We ran r2SCAN meta-GGA on B2 LuZn and found that its unit cell volume is 41.70 Å³ and its number of atoms in the cell is 2.
When Ge4SSe3 (Pm, No. 6) is calculated with vdW-DF-C09, the conventional cell volume is 177.3 Å³, the number of formula units Z is 1 and the volume per atom is 22.16 Å³.
When MgSe5Zn4 (I-4, No. 82) is calculated with r2SCAN meta-GGA, the unit cell volume is 468.2 Å³, the number of atoms in the cell is 20 and the volume per atom is 23.41 Å³.
When Cr7Fe3O16 (P1, No. 1) is calculated with HSE06 hybrid DFT, the volume of the unit cell (Z = 1) is 255.8 Å³.
When InPS3 (Immm, No. 71) is calculated with DFT (PBEsol), the unit cell volume is 452.2 Å³ and the number of formula units Z is 4.
We ran GFN1-xTB (tight binding) on Mo2Se8TaW (P-6m2, No. 187) (remark: doubtful: it relaxed to a cell whose proportions differ from the given one's by over 8%) and found that its unit cell volume (12 atoms) is 232.1 Å³ and its volume per atom is 19.34 Å³.
We ran DFT (PBEsol) on Au2In7Sr3 (C2/m, No. 12) and found that its cell volume (Z = 2) is 620.8 Å³ and its volume per atom is 25.87 Å³.
When GeRu2Si (P2_1, No. 4) is calculated with DFT (PBEsol), the unit cell volume is 108.1 Å³ and the number of formula units Z is 2.
When Ba3Si6N2O12 (P-3) is calculated with r2SCAN meta-GGA, the unit cell volume (Z = 1) is 317.7 Å³.
We ran r2SCAN meta-GGA on Ba4Cu3AuAs4 (Imm2) and found that its cell volume (24 atoms) is 618.3 Å³.
When C11b ReSi2 is calculated with r2SCAN meta-GGA, the unit-cell volume (6 atoms) is 78.30 Å³.
We ran r2SCAN meta-GGA on LaNi4Si4Y (Cmmm, No. 65) and found that its unit cell volume (Z = 2) is 310.6 Å³.
We ran DFT-LDA on cubic Laves phase Al2Sc and found that its unit cell volume (24 atoms) is 415.7 Å³.
When Mn4O24P7 (P-1, No. 2) is calculated with r2SCAN+U, the volume of the unit cell is 868.0 Å³ and the number of formula units Z is 2.
We ran DFT (PBEsol) on Nb3Pt4 (I4/mmm, No. 139) and found that its unit cell volume is 227.3 Å³ and its number of atoms in the cell is 14.
When alpha-AlLiO2 is calculated with rigid-ion Morse (force field), the unit-cell volume (hexagonal axes) is 95.34 Å³ and the number of atoms in the cell is 12.
When Hf4AuZnN2 (P-6m2) is calculated with r2SCAN meta-GGA, the volume of the conventional unit cell is 125.5 Å³ and the number of atoms in the cell is 8.
When C3N3Nb5Ti (P3m1, No. 156) is calculated with PET-OMat-S (machine-learned potential), the conventional cell volume (Z = 1) is 135.2 Å³.
We ran Stillinger-Weber (force field) on CdTe4Zn3 (P3m1, No. 156) and found that its volume of the unit cell is 237.5 Å³, its number of formula units Z is 1 and its volume per atom is 29.69 Å³.
When Pd8Zr (I4/mmm, No. 139) is calculated with r2SCAN meta-GGA, the volume of the conventional unit cell (18 atoms) is 277.6 Å³.
We ran MACE-MPA-0 (machine-learned potential) on Ag2Ba2Cu2S3Se (Cm, No. 8) and found that its unit cell volume (20 atoms) is 473.2 Å³ and its volume per atom is 23.66 Å³.
When CuInNi2Sb (P3m1, No. 156) is calculated with PET-OMat-S (machine-learned potential), the volume of the unit cell (5 atoms) is 81.13 Å³.
We ran r2SCAN meta-GGA on Ag2Ru3STe6 (Pm, No. 6) and found that its conventional cell volume is 533.5 Å³ and its number of atoms in the cell is 24.
We ran r2SCAN meta-GGA on Mg2Te7Zn5 (R3m, No. 160) and found that its unit cell volume (hexagonal axes) is 1260 Å³ and its number of formula units Z is 3.